Calculations on cubic Ir(100) on top of rhombohedral RbLaO₂(101̄4) with r2SCAN+rVV10 yield a shortest distance across of 2.04 Å and an interface dipole of 3.82 eV.
With DFT (r2SCAN), we obtain for LaRu₂Zn₂C (lanthanum ruthenium zinc carbide) in P4/mmm, #123 a unscreened plasma energy of free electrons of 3.79 eV, a least unscreened plasma energy over polarisations of 3.12 eV, a lowest plasmon of 14.16 eV, a sunlight absorbed by an opaque piece of 46 %, a daylight through a 10 nm film of 28 % and a width of hyperbolic range of 0.00 eV.
Calculations on a luzonite-type InGa₃P₄(210) slab (terminated by P over InGa, from the bulk band edges) with DFT (r2SCAN) yield a surface electron affinity of 3.40 eV.
Calculations on the (010) face of Ca-Fe-Pt compound CaFe₂Pt in Cmcm, #63 with DFT (r2SCAN) yield a work function of 2.54 eV.